{"formula": "orthorhombic Pt3Rb2S4", "sg": "Fmmm", "case": "H_i, in the growth that favours it most", "xc": "r2SCAN+rVV10 with HSE06 band edges", "formation energy with the Fermi level at midgap [eV]": 1.95}